* alpha-BeO, -3.6% uniaxial strain along [1-100], other dimensions held: HSE12s calculated band gap 10.33 eV [experimental value: unstrained BeO (P63mc): band gap = 10.59 eV (ground-state structure, not zinc-blende)]